Simulation summary

[r²SCAN] ScZr3 [Pmmn]: Sc-3d N(EF) per eV per Sc atom = 0.52, Zr-4d N(EF) per eV per Zr atom = 0.67
[r²SCAN] Sc3CuSi3 [C2/m]: Sc-3d N(EF) per eV per Sc atom = 0.75, Cu-3d N(EF) per eV per Cu atom = 0.091, Si-3p N(EF) per eV per Si atom = 0.14